Calculated properties

## Ta₂NbCN₂ (space group P3m1)
r2SCAN results
cell volume V (6 atoms): 66.05 Å³

## HfZrC₂ (hafnium zirconium carbide) (space group P-6m2)
r2SCAN results
unit cell volume: 50.96 Å³
number of formula units Z: 1